[PET-OMat-S (machine-learned potential)] trigonal CsSnSbBr6 (space group P312, #149): conventional cell volume = 407.0 Å³, number of formula units Z = 1
[AM05] Ag6TaNbS8 (space group P-4m2): volume of the conventional unit cell = 426.2 Å³, number of atoms in the cell = 16
[r2SCAN+D4] CsCl-type potassium hydride: cell volume = 37.51 Å³, number of formula units Z = 1, volume per atom = 18.75 Å³
[r2SCAN+rVV10] TiTcRuSb (space group P4/nmm): cell volume V (Z = 2) = 122.4 Å³, volume per atom = 15.30 Å³
[DFT-PBEsol] rhombohedral WTi5 (space group R32, #155): cell volume V (hexagonal axes) = 295.9 Å³, number of formula units Z = 3
[DFT-r2SCAN] orthorhombic PdO2F (space group C222_1, #20): unit cell volume = 184.0 Å³, number of formula units Z = 4
[PET-OMAD-S (machine-learned potential)] trigonal SrMgAu2Si2 (space group P-3m1, #164): conventional cell volume = 118.6 Å³, number of atoms in the cell = 6, volume per atom = 19.77 Å³
[r2SCAN+rVV10] orthorhombic NbW (space group Cmmm, #65): unit-cell volume = 66.48 Å³, number of formula units Z = 2, volume per atom = 16.62 Å³
[SevenNet-l3i5 (machine-learned potential)] monoclinic Rb8GaNbO8 (space group C2/m, #12): unit cell volume = 839.6 Å³, number of formula units Z = 2, volume per atom = 23.32 Å³
[r2SCANh] monoclinic CuMg23Mo7ReN32 (space group Cm, #8): cell volume = 1623 Å³, number of atoms in the cell = 128
[r2SCAN+rVV10] monoclinic Ag3ZrNbS5 (space group Cc, #9): unit cell volume (80 atoms) = 1583 Å³
[PET-OMat-S (machine-learned potential)] WHfSiGe3 (space group C2): unit cell volume (12 atoms) = 193.5 Å³, volume per atom = 16.12 Å³